r2SCAN with spin–orbit coupling run on NbVO4 in P2/c finished: V orbital moment for magnetization along the b axis = -0.038 μ_B
r2SCAN with spin–orbit coupling run on quaternary Heusler VFeCoAl in F-43m finished: Co orbital moment for magnetization along the c axis = 0.040 μ_B, orbital moment per Co atom (M ∥ a) = 0.037 μ_B
r2SCAN with spin–orbit coupling run on Fe2Pt8Zn in C2/m finished: Fe orbital moment for magnetization along the b axis = 0.045 μ_B, Fe orbital moment for magnetization along [0.03 0 1] = 0.055 μ_B
r2SCAN with spin–orbit coupling run on Mn2GaSe4 in Fd-3m finished: orbital moment per Mn atom (M ∥ a) = 0.013 μ_B, orbital moment per Se atom (M ∥ a) = 0.008 μ_B